First-principles data

BaZn$_3$F$_9$ (space group P6/mmm, No. 191) by DFT-r2SCAN -> field gradient Vzz (Ba) 7.16 ×10²¹ V/m², field gradient's asymmetry (Ba) 0.00, quadrupole coupling size (Ba) 40.9 MHz, highest NQR line (Ba) 20.4 MHz, field gradient Vzz (Zn) -2.04 ×10²¹ V/m², field gradient's asymmetry (Zn) 0.09
Ca$_4$Ce$_3$NpN$_8$ (space group R-3m, No. 166) by r2SCAN shifted to the HSE06 gap -> refractive index at 589 nm (across c) 3.49, refractive index at 589 nm (along c) 2.52
cubic germanium telluride, holes in the valence band by HSE06 + spin-orbit coupling -> highest power factor over relaxation time (with a coefficient of at least 100 microvolt per K, 300 K) 54 ×10¹⁰ W/(m K² s)
NiAu$_4$Cu$_3$ (space group Pmmm, No. 47) by DFT-r2SCAN -> density of states within about 0.2 eV of the Fermi level 0.421 states/eV per atom, shear modulus (Hill average) 29.31 GPa, Young's modulus (Hill average) 82.98 GPa, Poisson's ratio (Hill average) 0.415, longitudinal speed of sound in a polycrystal 3.674 km/s, transverse speed of sound in a polycrystal 1.398 km/s
ordered Ba$_{0.5}$Ca$_{0.5}$ZrO$_3$ (space group I4mm, No. 107) by DFT-r2SCAN -> density 5.19 g/cm³, energy above competing phases 77 meV/atom, cohesive energy 6.77 eV/atom
K3Ce2EuO6 (space group C2/m) by r2SCAN+U -> formation energy -2.90 eV per atom
spinel cadmium ferrite by r2SCAN+U -> energy above hull 15 meV/atom, density 5.75 g/cm³; vs expt.: density 5.76 g/cm³ (spinel, X-ray density)
LuCu$_2$O$_4$ (space group C2/c, No. 15) by DFT-r2SCAN -> rms displacement along one axis at 0 K (Lu) 0.029 Å, rms displacement along one axis at 0 K (Cu) 0.037 Å, rms displacement along one axis at 0 K (O) 0.052 Å